Calculated properties

compound	theory	remark	result
Pm-3m RuAl(100) deposited on Cmcm Sr<sub>2</sub>Ta<sub>2</sub>O<sub>7</sub>(010)	r²SCAN+rVV10	this method failed a lab check: work of separation	work of separation W<sub>sep</sub> 1.55 J/m2
P-4m2 InGaAs<sub>2</sub>(100) [zincblende (110)] deposited on Fm-3m Rb<sub>2</sub>TeCl<sub>6</sub>(110)	r²SCAN+rVV10	-	work of separation W<sub>sep</sub> 0.60 J/m2; shortest interatomic distance across the interface 2.26 Å; dipole-induced potential shift at the interface 0.75 eV
P-6m2 NbN(10-10) deposited on P-3m1 PtTe<sub>2</sub>(0001)	r²SCAN+rVV10	-	work of separation W<sub>sep</sub> 0.50 J/m2; shortest interatomic distance across the interface 3.01 Å; contact potential difference V<sub>CPD</sub> 1.07 eV
P6<sub>3</sub>/mmc AuSn(10-11) deposited on I-42d CuAlSe<sub>2</sub>(110)	r²SCAN+rVV10	this method failed a lab check: work of separation	work of separation W<sub>sep</sub> 0.79 J/m2
R-3m AgInO2(01-12) on P-3m1 HfSe2(0001)	r²SCAN+rVV10	-	work of separation W<sub>sep</sub> 0.449 J/m2; shortest interatomic distance across the interface 2.97 Å; dipole-induced potential shift at the interface 0.307 eV
Fm-3m Al(111) deposited on P6<sub>3</sub>/mmc GaS(0001)	r²SCAN+rVV10	this method failed a lab check: work of separation	work of separation W<sub>sep</sub> 0.319 J/m2
I4<sub>1</sub>/amd Sn(100) deposited on P6<sub>3</sub>/mmc Zr(0001), fit 2	r²SCAN+rVV10	-	work of separation W<sub>sep</sub> 3.20 J/m2; shortest interatomic distance across the interface 3.06 Å; contact potential difference V<sub>CPD</sub> -0.272 eV
I-42d AgInSe<sub>2</sub>(101) deposited on I-42d ZnSnAs<sub>2</sub>(101), fit 2	r²SCAN+rVV10	-	ideal work of separation 0.70 J/m2; shortest interatomic distance across the interface 2.46 Å
P6<sub>3</sub>/mmc Al<sub>5</sub>C<sub>3</sub>N(0001) deposited on Fd-3m Ge(111), fit 2	r²SCAN+rVV10	-	work of separation W<sub>sep</sub> 0.961 J/m2; shortest interatomic distance across the interface 2.18 Å; dipole-induced potential shift at the interface -1.48 eV
Fm-3m InTe(100) on Pca21 ZrO2(110), fit 3	r²SCAN+rVV10	this method failed a lab check: work of separation	work of separation W<sub>sep</sub> 0.766 J/m2
P-3c1 Mg<sub>4</sub>Ta<sub>2</sub>O<sub>9</sub>(0001) deposited on P2<sub>1</sub>/c La<sub>2</sub>SiO<sub>5</sub>(010)	r²SCAN+rVV10	-	work of separation W<sub>sep</sub> 1.15 J/m2; shortest interatomic distance across the interface 1.87 Å; dipole-induced potential shift at the interface -0.29 eV
P63mc CdSe(10-10) on Pbcn AlTaO4(010)	r²SCAN+rVV10	-	work of separation W<sub>sep</sub> 0.60 J/m2; shortest interatomic distance across the interface 2.33 Å; dipole-induced potential shift at the interface 0.45 eV